Simulation summary

Task: estimate the AMSET, without screening, in r2SCAN with spin-orbit coupling result for ordered W$_{0.5}$Mo$_{0.5}$I$_2$ (Cmc2$_1$) (temperature: 600, carriers: holes, doping: 19).
Answer: μ$_p$ at 600 K from AMSET 0.0 cm² V⁻¹ s⁻¹, Seebeck coefficient calculated with AMSET at 600 K and a hole concentration of 10¹⁹ cm⁻³ 547 uV/K and p-type PF_max (AMSET, 600 K) 0.7 μW/(cm K²)